Simulation summary

## Mg4B6O12Se (I-43m)
r2SCAN results
mean on site force constant (Mg): 187 N/m
mean on site force constant (B): 487 N/m
mean on site force constant (O): 399 N/m
mean on site force constant (Se): 142 N/m

## AlLiSi4O10 (P2/c)
r2SCAN results
mean on site force constant (Li): 85 N/m
mean on site force constant (Al): 496 N/m
mean on site force constant (Si): 789 N/m
mean on site force constant (O): 396 N/m